Calculated properties

We ran r2SCAN+rVV10 on KN2O2Sc2Zr (R-3m, rhombohedral) and found that its bulk modulus is 158 GPa.
When Ag6O8Te (R-3, rhombohedral) is calculated with r2SCAN, the bulk modulus is 46 GPa.
We ran r2SCAN on MgPd5Cu2 (I4/mmm) and found that its bulk modulus is 156 GPa.
When Al2SSe3Zn (P1, triclinic) is calculated with r2SCAN, the bulk modulus is 46 GPa.
We ran r2SCAN on Ag7Ti (Fm-3m, cubic) and found that its bulk modulus is 99 GPa.
We ran PET-OMat-S (machine-learned potential) on Cd2Mg2SSe5Sn2 (Cm, monoclinic) and found that its bulk modulus is 55 GPa.
When Ga2SY6 (P21/c, monoclinic) is calculated with r2SCAN, the bulk modulus is 59 GPa.
When CdGeNa2SSe3 (Cm, monoclinic) is calculated with r2SCAN, the bulk modulus is 28 GPa.
When CuKTe2 (P4/nmm, tetragonal) is calculated with r2SCAN, the bulk modulus is 28 GPa.
We ran r2SCAN on TbZn2 (Imma, orthorhombic) and found that its bulk modulus is 72 GPa.
We ran r2SCAN on In2La3Mg3Pt (P-62m, hexagonal) and found that its bulk modulus is 53 GPa.
We ran r2SCAN on Mn4Ni5Zn (P4/mmm) and found that its bulk modulus is 155 GPa.
We ran r2SCAN+U on RbMnP2O7 (P21/c) and found that its bulk modulus is 57 GPa.
When In5Lu3 (Cmmm, orthorhombic) is calculated with r2SCAN, the bulk modulus is 65 GPa.
We ran SG4 on KNbSe2 (P63/mmc, hexagonal) and found that its bulk modulus is 64 GPa.
When Cr3Pd12Zn (P4/mmm, tetragonal) is calculated with r2SCAN, the bulk modulus is 170 GPa.
We ran r2SCAN+rVV10 on F3I (Pnma, orthorhombic) and found that its bulk modulus is 24 GPa.
We ran r2SCAN on FeNb4S8 (P63/mmc, hexagonal) and found that its bulk modulus is 81 GPa.
We ran MACE-MPA-0 (machine-learned potential) on Ag2Hg7 (P-31m, trigonal) (fixed Au7Ag2 cell) and found that its bulk modulus is 167 GPa.
When C9H9BrCuN5 (P-1, triclinic) is calculated with r2SCAN+rVV10, the bulk modulus is 20 GPa.
We ran r2SCAN on Ni6SiTi (P4/mmm, tetragonal) and found that its bulk modulus is 227 GPa.
When F5FeK2 (C2/m, monoclinic) is calculated with r2SCAN+U, the bulk modulus is 40 GPa.
When BaInLiSb2 (I-4m2, tetragonal) is calculated with PBEsol, the bulk modulus is 38 GPa.
We ran r2SCAN on Bi2MnO6 (P312, trigonal) and found that its bulk modulus is 142 GPa.